Q: What does LDA give for monoclinic W$_2$Mo$_2$Te$_5$Se$_3$ (Pm) (remark: doubtful: it includes the strain energy of another functional's geometry)?
A: The mixing energy relative to WMoSe$_4$ and WMoTe$_4$ in the P$\bar{6}$m2 structure is 17.02 meV per atom.